Simulation summary

Crystal, Space group, Case, Method, Result
ZrTiAu, I4mm, -, HSE06 hybrid DFT, min. optical phonon freq. at Γ (imag. as negative) 110.6 1/cm
NbMn2Ni9, P4/mmm, -, r2SCAN meta-GGA, optical absorption per unit volume of a small spherical particle in water between 400 and 700 nm 9.7 μm²/μm³; optical absorption per unit volume of a small spherical particle in water between 700 and 1350 nm 3.6 μm²/μm³
Y3MgAl8, R3m, -, r2SCAN meta-GGA, bulk modulus 81 GPa
KSmF4, Pnma, temperature: 600 K, r2SCAN meta-GGA, median group speed of heat-carrying modes in the direction of poorest heat conduction 1.8 km s⁻¹; median lifetime of phonons carrying heat along the worst-conducting direction 5.5 ps